Simulation summary

* ZrSSe (P3m1, trigonal), 2D sheet, 1 layer thick: LDA cleaving energy 0.2 J m-2
* 1T-HfSe2 (P-3m1), sheet, 4 layers: LDA cleaving energy 0.2 J m-2
* tin zinc oxide Sn7ZnO8 (Cm, monoclinic), 2D sheet, 1 layer thick: PBE+D3(BJ) cleaving energy 0.5 J m-2
* TiSnS2Se2 (Cm, monoclinic), 2D sheet, 2 monolayers: r2SCAN+D3(BJ) cleaving energy 0.3 J m-2
* InAlS3 (Cm), sheet, 1 layer: MACE-MPA-0+D3(BJ) (machine-learned potential) cleaving energy 0.3 J m-2
* NbSeSBr2 (P-1), sheet, 2 layers: PBE+D3(BJ) cleaving energy 0.3 J m-2
* Janus SnSSe, 2D sheet, 4 monolayers: PBE+D3(BJ) cleaving energy 0.4 J m-2
* W2MoS6 (Cm), sheet, 2 layers: PBE+D3(BJ) cleaving energy 0.6 J m-2